First-principles data

m-hafnium dioxide, (Si(Hf)–Ti(Hf)) defect complex
functional: PBE0
remark: the host may rearrange around Si_Hf–Ti_Hf(+2)
transition level ε(2+/1+) measured from the VBM: 0.70 eV

Tm4O4(BO3)Cl (P21/c), point defect Cl(O), on the 4e position, fractional coordinates 0.18, 0.12, 0.28
functional: DD-RSH-CAM
remark: 4f levels left out
transition level ε(1+/0) measured from the VBM: 6.71 eV
transition level ε(1+/0) measured down from the CBM: 1.37 eV
transition level ε(0/1-) measured from the VBM: 6.85 eV
transition level ε(0/1-) measured down from the CBM: 1.23 eV

calcium yttrium zirconium oxide CaY2ZrO6 (R3), point defect Li(Ca)
functional: r²SCAN with HSE06 band edges
transition level ε(0/1-) measured from the VBM: 1.14 eV
transition level ε(0/1-) measured down from the CBM: 5.09 eV

2H-molybdenum sulfoselenide, point defect F(Se)
functional: DD-RSH-CAM
transition level ε(1+/0) measured from the VBM: 0.38 eV
transition level ε(1+/0) measured down from the CBM: 0.95 eV

strontium neodymium tantalum oxide Sr2NdTaO6 (P21/c), point defect V(O), on the 4e position, fractional coordinates 0.18, 0.04, 0.27
functional: DD-RSH-CAM
remark: further charges may be stable; 4f levels left out
transition level ε(2+/1+) measured from the VBM: 4.56 eV
transition level ε(2+/1+) measured down from the CBM: 2.09 eV
transition level ε(1+/0) measured from the VBM: 5.33 eV
transition level ε(1+/0) measured down from the CBM: 1.31 eV

aragonite calcium carbonate (Pnma), point defect La(Ca)
functional: r²SCAN with HSE06 band edges
remark: further charges may be stable
transition level ε(1+/1-) measured from the VBM: 4.27 eV
transition level ε(1+/1-) measured down from the CBM: 1.94 eV

forsterite (dimagnesium silicate), point defect O(i)
functional: r²SCAN with HSE06 band edges
remark: further charges may be stable
transition level ε(1+/0) measured from the VBM: 1.06 eV
transition level ε(1+/0) measured down from the CBM: 5.63 eV
transition level ε(0/2-) measured from the VBM: 3.76 eV
transition level ε(0/2-) measured down from the CBM: 2.94 eV

anatase titania (I41/amd), point defect La(Ti)
functional: r²SCAN with HSE06 band edges
transition level ε(0/1-) measured from the VBM: 1.07 eV
transition level ε(0/1-) measured down from the CBM: 2.57 eV

La2O2(O2) (C2/m), point defect C(O), 4i position, fractional coordinates 0.43, 0, 0.57
functional: DD-RSH-CAM
transition level ε(1-/2-) measured from the VBM: 5.37 eV
transition level ε(1-/2-) measured down from the CBM: 1.29 eV

K5AgO2S (P4/mmm), point defect Sr(Ag)
functional: HSE06
transition level ε(1+/0) measured from the VBM: 2.05 eV
transition level ε(1+/0) measured down from the CBM: 0.88 eV

Cu2CdSiTeSe3 (Cm), In on Cd's site
functional: r²SCAN with HSE06 band edges
transition level ε(1+/0) measured from the VBM: 1.16 eV
transition level ε(1+/0) measured down from the CBM: 0.21 eV
transition level ε(0/1-) measured from the VBM: 1.34 eV
transition level ε(0/1-) measured down from the CBM: 0.04 eV

gallium aluminum antimonide Ga2AlSb3 (I-4m2), point defect Mg(Ga)
functional: r²SCAN+rVV10 with HSE06 band edges
transition level ε(0/1-) measured from the VBM: 0.02 eV
transition level ε(0/1-) measured down from the CBM: 1.16 eV